Calculated properties

Ba2Sb2S5 (Ima2); r²SCAN+rVV10; splitting of the top two valence bands: 0.77 eV
EuCuSF (P4/nmm); r²SCAN; ΔE_hull: 61 meV atom⁻¹; cohesive energy: 4.73 eV/atom; volumetric mass density: 6.78 g/cc
La2Pd4Pt2Si (I4/mmm); r²SCAN; free-carrier plasma energy without interband screening: 2.65 eV; lowest of the three principal unscreened plasma energies: 2.27 eV; lowest plasmon excitation energy: 11.28 eV; LSPR quality factor −ε′/ε″ (λ = 633 nm): 0.04; α_s (opaque sample): 45 %; visible light transmittance of a 10 nm film: 30 %
PaOsSn (P-62m); r²SCAN; average QTAIM atomic volume of Pa: 20.6 Å^3; average QTAIM atomic volume of Os: 23.3 Å^3; average QTAIM atomic volume of Sn: 19.5 Å^3
CaBiS2I (C2/m), (201) surface; r²SCAN (remark: perhaps lowered by a distortion); E_surf: 0.29 J m⁻²
Sr2BN2Cl (Pnma), electrons; HSE06 + spin-orbit coupling; Seebeck coefficient (1e+18 cm⁻³ doping, 900 K): -526 uV/K; Seebeck coefficient (1e+19 cm⁻³ doping, 900 K): -330 uV/K; Seebeck coefficient (1e+20 cm⁻³ doping, 900 K): -150 uV/K
Mg2AgAu3 (P4/mmm); r²SCAN; zz component of the Mg electric-field-gradient tensor in its principal axis system: 0.09 ×10²¹ V/m²; magnesium electric field gradient (EFG) asymmetry parameter: 0.00; absolute value of the nuclear quadrupole coupling constant of magnesium: 0.411 MHz; frequency of the uppermost Mg NQR line: 0.123 MHz
Ba2AgUO6 (C2/m); r²SCAN; zz component of the Ag electric-field-gradient tensor in its principal axis system: -4.04 ×10²¹ V/m²; silver electric field gradient (EFG) asymmetry parameter: 0.53; zz component of the Ba electric-field-gradient tensor in its principal axis system: -4.24 ×10²¹ V/m²; barium electric field gradient (EFG) asymmetry parameter: 0.37; absolute value of the nuclear quadrupole coupling constant of barium: 24.2 MHz; frequency of the uppermost Ba NQR line: 12.4 MHz